crystal & symmetry & case & functional & remark & result \\
\hline
AuSiAs & R3m & - & r²SCAN & - & CBM effective mass 0.19 m₀ \\
C11H16NO5P & P21 & - & r2SCAN+rVV10 & - & B/G ratio 2.21; longitudinal speed of sound 4.28 km/s; transverse speed of sound 2.27 km/s; average speed of sound 2.54 km/s; Debye temperature 361 K; minimum lattice thermal conductivity κ$_{min}$ 1.1 W/mK \\
orthorhombic-I ZrO2 & Pbca & Cl on O's site, site 8c at 0.13 0.71 0.37 & r2SCAN with HSE06 band edges & further charges may be stable & transition level ε(0/+) measured from the VBM 4.77 eV; transition level ε(0/+) measured down from the CBM 0.61 eV \\
AlB2-type ZrB2 & P6/mmm & - & r²SCAN & - & mean phonon frequency ⟨ω⟩ for Zr atoms 236 1/cm; mean phonon frequency ⟨ω⟩ for B atoms 610 1/cm \\
CuInTe$_2$(103) with a hexagonal La(0001) overlayer & - & - & r2SCAN+rVV10 with HSE06 band edges & this method failed a lab check: a barrier's change between two metals on one substrate & electron injection barrier 0.17 eV; hole injection barrier 0.66 eV \\
BaNi2In8O15 & Cmc21 & - & r2SCAN+U & - & V$_{zz}$(Ba) -14.7 ×10²¹ V/m²; Ba quadrupolar asymmetry parameter η$_Q$ 0.46; absolute value of eQV_zz/h at the barium nucleus 83.8 MHz; position of the highest-frequency peak in the barium NQR spectrum 43.4 MHz; V$_{zz}$(Ni) 1.39 ×10²¹ V/m²; Ni quadrupolar asymmetry parameter η$_Q$ 0.80 \\
NbMoCr4 & F-43m & W substituting for Mo, 1 in 4 & AM05 & - & D(E) averaged from about 0.4 eV below to about 0.4 eV above E$_F$ 1.290 states/eV per atom \\
orthorhombic MgCuP & Pnma & - & r2SCAN shifted to the HSE06 gap & - & refractive index for 589 nm light polarised parallel to the a-axis 4.20; refractive index n$_b$ at 589 nm 4.06; index of refraction along c at a wavelength of 589 nm 4.49 \\